DFT results

Formula & Symmetry & System & lab value & Functional & Remark & Result \\
\hline
AlN$_{5}$Sb$_{4}$ & R3m, no. 160 & - & - & PET-OMAD-S (machine-learned potential) & - & E$_{f}$ 0.28 eV atom⁻¹ \\
Mg$_{3}$N$_{4}$W & I$\bar{4}$2m, no. 121 & - & - & MACE-MPA-0 (machine-learned potential) & - & E$_{f}$ -0.91 eV atom⁻¹ \\
CaPtSb & Pnma, no. 62 & - & - & r2SCAN+rVV10 & - & E$_{f}$ -1.08 eV atom⁻¹ \\
AuZn2AlPo4 & I-42m & - & - & r2SCAN+rVV10 & - & theoretical band gap 0.00 eV \\
TlI-type tin(II) sulfide & - & under biaxial strain of +2% in the (001) plane & - & hybrid DFT (HSE06) & - & maximum first-shell bond length around tin 2.917 Å; perpendicular strain ε$_{⊥}$ along the (001) normal -1.004 % \\
MgO$_{6}$Sr$_{2}$U & P2$_{1}$/c, no. 14 & magnesium-on-uranium antisite defect (MgU), at the chemical potential limit most favorable to the defect & - & r2SCAN with HSE06 band edges & - & defect formation energy at the valence band maximum (q = -1) 7.03 eV; defect formation energy at the valence band maximum (q = -3) 10.71 eV; defect formation energy at the valence band maximum (q = -4) 13.08 eV \\
O$_{8}$Pa$_{3}$Th & R$\bar{3}$m, no. 166 & - & - & DFT (r2SCAN) & - & first-neighbor distance r(Pa–O) 2.35 Å; first-neighbor distance r(Th–O) 2.40 Å \\
Tl2Se & P-3m1 & - & - & optPBE-vdW & - & elastic stiffness constant C$_{44}$ 12.51 GPa; ν (Hill average) 0.289; longitudinal wave velocity of the polycrystalline aggregate 1.841 km/s; v$_{t}$ (polycrystal) 1.002 km/s; Θ$_{D}$ (elastic) 101.8 K \\
bromellite (beryllia) & - & based on the r2SCAN crystal structure & band gap 10.59 eV (ground-state structure, not zinc-blende) & G0W0@PBE & - & theoretical band gap 10.78 eV \\
Si3N4 & - & K migration by the interstitial mechanism, β-phase, charge +1 & - & DFT (r2SCAN) & this method missed its lab check & diffusion barrier along [0 0 1] 0.10 eV \\
Li$_{3}$MgMo$_{2}$Pd$_{18}$ & I4mm, no. 107 & - & - & r2SCAN+rVV10 & - & theoretical band gap 0.00 eV \\
Cd$_{5}$S$_{3}$Se$_{2}$ & I$\bar{4}$m2, no. 119 & - & - & DFT (r2SCAN) & - & softest optical mode frequency at q = 0 (negative if unstable) 36.15 cm-1 \\
Fe$_{4}$NiO$_{8}$Zn & R3m, no. 160 & T = 600 K & - & r2SCAN+U & - & 3rd-order/2nd-order force ratio in percent for thermal displacements with classical statistics 24; four-phonon scattering as a percentage of all scattering of heat-carrying phonons 9; off-diagonal contribution to lattice thermal conductivity in percent 7 \\
RuPdGaAl & F-43m & - & - & DFT (LDA) & - & E$_{f}$ -0.65 eV atom⁻¹ \\
MnTaO4 & C2/m & - & - & r2SCAN+SOC & - & magnetocrystalline anisotropy K 0.62 MJ/m³; magnetocrystalline anisotropy energy 0.30 meV per magnetic atom \\
Ca$_{2}$Rh & I4/mcm, no. 140 & - & - & hybrid DFT (HSE06) & - & DOS within ~0.2 eV of E$_{F}$ 0.457 states/eV per atom \\
PtRuW$_{2}$ & P4/mmm, no. 123 & - & - & DFT (r2SCAN) & metallic, and in good metals electrons carry most of the heat & electronic thermal conductivity LσT at room temperature (Wiedemann–Franz) 62 W m⁻¹ K⁻¹; bulk-to-shear modulus ratio 1.83; longitudinal wave velocity 5.55 km/s; shear wave velocity 3.12 km/s; mean sound speed 3.47 km/s; characteristic Debye temperature Θ 419 K; glass limit of κ$_{lat}$ 1.1 W m⁻¹ K⁻¹ \\
Pt9Ga2Sn & P4/mmm & - & - & DFT (r2SCAN) & - & first-neighbor distance r(Pt–Ga) 2.75 Å; d$_{NN}$(Pt–Pt) 2.75 Å; first-neighbor distance r(Pt–Sn) 2.79 Å \\
Ge$_{9}$Si$_{7}$ & P3m1, no. 156 & +1.6% [0001] uniaxial strain & - & Tersoff (force field) & - & V/N 21.7 Å³/atom \\
InMg$_{3}$Pt$_{2}$ & P4/mmm, no. 123 & - & - & DFT (r2SCAN) & - & crystallographic density D$_{x}$ 9.008 g cm⁻³; mean nearest-neighbor separation 2.765 Å; unit-cell edge length a 3.019 Å; unit-cell edge length c 11.69 Å; avg. NN distance at the Pt site (14 neighbors) 2.962 Å \\
HfMoO$_{4}$ & I4$_{1}$/amd, no. 141 & neutral xenon interstitial (Xe$_{i}$), 24-atom supercell & - & DFT-PBEsol & - & net magnetic moment of the simulation cell (spin only) 3.914 μB; highest spin magnetic moment among all atomic sites 0.953 μB \\
In0.875Al0.125P/In0.3125Al0.6875As on In0.375Ga0.625As(001) & - & - & - & HSE06+SOC & - & conduction band offset ΔE$_{c}$ (positive if lower in the first layer) 0.350 eV; valence band offset ΔE$_{v}$ (positive if lower in the second layer) -0.172 eV; theoretical band gap E$_{g}$ of the first layer 1.673 eV; theoretical band gap E$_{g}$ of the second layer 1.851 eV \\
La2Au5Zn5 & Pmmm & - & - & DFT (r2SCAN) & - & ratio of absorption cross-section to particle volume for a small sphere suspended in water at wavelengths of 400 to 700 nm 28 μm²/μm³; ratio of absorption cross-section to particle volume for a small sphere suspended in water at wavelengths of 700 to 1350 nm 4.6 μm²/μm³ \\
211 MAX phase AlCNb$_{2}$ & - & - & - & DFT (r2SCAN) & - & R(450 nm) 45 %; R(550 nm) 42 %; R(633 nm) 49 %; R(650 nm) 49 % \\
TeO$_{3}$ (tellurium(VI) oxide) & Pna2$_{1}$, no. 33 & - & - & DFT (r2SCAN) & - & average Bader volume per Te atom 8.6 Å3; average Bader volume per O atom 13.2 Å3 \\
Br$_{6}$InLu & C2, no. 5 & - & - & r2SCAN+rVV10 & - & E above hull 11 meV per atom; cohesive energy per atom 3.54 eV atom⁻¹; crystallographic density D$_{x}$ 5.02 g cm⁻³ \\
WCl6 & R-3 & - & - & hybrid DFT (HSE06) & - & theoretical band gap 2.95 eV \\
AuF$_{5}$Mg & P$\bar{1}$, no. 2 & - & - & DFT (r2SCAN) & - & E$_{f}$ -2.31 eV atom⁻¹ \\
Rb2RuBr4F2 & C2/m & - & - & hybrid DFT (HSE06) & - & theoretical band gap 2.29 eV \\
ZnB2C8N8 & P-3m1 & - & - & r2SCAN+rVV10 & - & V/N 14.9 Å³/atom \\
I$_{2}$OS & P2$_{1}$/m, no. 11 & constrained to the SOBr$_{2}$ lattice & - & r2SCAN+D3(BJ) & - & mean nearest-neighbor separation 2.009 Å; average I-site bond length (first coordination sphere) 2.558 Å \\
As$_{4}$Ni$_{3}$Sr$_{2}$Zn & P$\bar{4}$m2, no. 115 & - & - & DFT (r2SCAN) & - & Ni 3d orbital occupancy per atom 8.9; Ni 3d-band center vs. E$_{F}$ (occupied states) -1.86 eV; Zn 3d orbital occupancy per atom 10; Zn 3d-band center vs. E$_{F}$ (occupied states) -7.94 eV; As 4s orbital occupancy per atom 1.7; As 4s-band center vs. E$_{F}$ (occupied states) -11.50 eV \\